Simulation summary

Calculations on La2ScIn (I4/mmm) with DFT (r2SCAN) yield a unscreened plasma energy of free electrons of 3.34 eV, a least unscreened plasma energy over polarisations of 3.23 eV, a lowest plasmon of 11.28 eV, a plasmonic quality −ε1/ε2 at 633 nm of 0.25, a sunlight absorbed by an opaque piece of 37 % and a daylight through a 10 nm film of 19 %.
Calculations on Y₂Ag₅Al₅ (Pmmm, #47) with DFT (r2SCAN) yield a unscreened plasma energy of free electrons of 4.72 eV, a least unscreened plasma energy over polarisations of 4.42 eV, a lowest plasmon of 12.19 eV, a sunlight absorbed by an opaque piece of 43 %, a daylight through a 10 nm film of 20 % and a width of hyperbolic range of 0.00 eV.
Calculations on Ti6Pd7Al16 (Fm-3m) with DFT (r2SCAN) yield a unscreened plasma energy of free electrons of 2.69 eV, a lowest plasmon of 17.20 eV, a sunlight absorbed by an opaque piece of 45 %, a daylight through a 10 nm film of 21 % and a mean interband ε2 from 800 to 2500 nm of 32.
With DFT (r2SCAN), we obtain for Zr₂Zn₂In (Cmmm, #65) a unscreened plasma energy of free electrons of 3.34 eV, a least unscreened plasma energy over polarisations of 3.01 eV, a lowest plasmon of 15.06 eV, a sunlight absorbed by an opaque piece of 47 %, a daylight through a 10 nm film of 24 % and a width of hyperbolic range of 0.00 eV.